First-principles data

According to HSE06 hybrid DFT, Zn2SnSiN4 in Pc, #7 has a theoretical E_gap of 2.9 eV. According to HSE06 hybrid DFT, YAg3Sc2Te6 in C2/m, #12 has a theoretical E_gap of 1.2 eV. According to HSE06 hybrid DFT, RbK3Zn2Sn2 in Pm, #6 has a theoretical E_gap of 0.7 eV. At the HSE06 hybrid DFT level, NiPt3Te8 in C2/m, #12 shows a theoretical E_gap of 0.0 eV. According to HSE06 hybrid DFT, strontium fluoroiodide in P4/nmm, #129 has a theoretical E_gap of 5.5 eV. At the DFT-LDA level, ordered Zn0.5Cd0.5At2 in P2221, #17 ([010]–[001] shear strain: +3.6%) (remark: doubtful: it relaxed to a cell whose proportions differ from the given one's by over 8%) shows a theoretical E_gap of 1.4 eV. At the HSE06 hybrid DFT level, KGaAl2SnP4 in P63mc, #186 shows a theoretical E_gap of 1.3 eV. In experiments on unstrained NbC (NaCl type, Fm-3m), the band gap is 0 eV (a metal, no gap). According to GGA-PBEsol, rock-salt niobium(IV) carbide in Fm-3m, #225 ([110]–[001] shear strain: +3.6%) has a theoretical E_gap of 0.0 eV. At the HSE06 hybrid DFT level, YFeIrO6 in P-31c, #163 shows a theoretical E_gap of 1.3 eV. At the r2SCAN meta-GGA level, Ca4Zn3Al in R-3m shows a theoretical E_gap of 0.0 eV. At the HSE03 level, the (101) surface of Pd5Cu4 in I4/mmm, #139 (10.1 Å thick film) shows a theoretical E_gap of 0.0 eV. At the HSE06 hybrid DFT level, Sr2YAg5S6 in C2/m, #12 shows a theoretical E_gap of 2.3 eV.